Compound & Space group & Method & Remark & Magnetic moment [μB per formula unit] \\
\hline
Ni$_{9}$Bi & #12 & r2SCAN & the magnetic order is undecided & 5.90 \\